Calculated properties

DFT-r2SCAN run on orthorhombic ScSi (space group Pnma) finished: resistivity ρ at 300 K = 19.0 μΩ·cm; vs measured: ScSi (Cmcm): resistivity = 30 μΩ cm (293 K)